crystal & space group & case & theory & remark & barrier to splitting gaseous O2 in RPBE [eV] \\
\hline
MgAg6Zn6 & R-3 & (13-41) surface & RPBE & on (13−41) & 0.00 \\
Co3Pt5 & Cmmm, No. 65 & (221) face & RPBE & on (221), nearest to Co & 0.08 \\